Computed values

Within LDA, MoPt (Pmma) is found to have a volume of the conventional unit cell (4 atoms) of 58.48 Å³ and a volume per atom of 14.62 Å³.
Li2PdTl (F-43m) was studied in GGA-PBE, where its unit cell volume (16 atoms) equals 274.1 Å³.
NbMoW₄CN₅ (Pm) was studied in HSE, where its conventional cell volume equals 122.1 Å³ and its number of formula units Z equals 1.
Within GGA-PBEsol, rock-salt SnTe (Fm-3m) is found to have a volume of the unit cell of 247.0 Å³ and a number of formula units Z of 4.
NaGaH2 (Cmcm) was studied in r²SCAN, where its unit cell volume equals 229.4 Å³ and its number of atoms in the cell equals 16.
Pd₈Si₂P (C2/m) was studied in r²SCAN, where its conventional cell volume (22 atoms) equals 315.7 Å³.
In₃B₃N₄As₂ (Amm2) was studied in rev-vdW-DF2, where its conventional cell volume equals 400.2 Å³ and its number of atoms in the cell equals 24.
La₂Co₅Zn₅ (Pmmm) was studied in r²SCAN, where its cell volume V (Z = 1) equals 193.2 Å³ and its volume per atom equals 16.10 Å³.
Hf₂ZrSe₅Te (Cm) was studied in PBE+D3(BJ), where its unit-cell volume (18 atoms) equals 452.6 Å³ and its volume per atom equals 25.14 Å³.
Zn₂(OH)₃Cl (Pnma) was studied in r²SCAN, where its unit cell volume equals 394.6 Å³, its number of atoms in the cell equals 36 and its volume per atom equals 10.96 Å³.
Fe₂PdNi₆ (C2/m) was studied in MACE-MPA-0 (machine-learned potential), where its unit cell volume (18 atoms) equals 211.0 Å³.
Within SG4, KTlI2 (R3m) is found to have a conventional cell volume (hexagonal axes, Z = 3) of 516.8 Å³.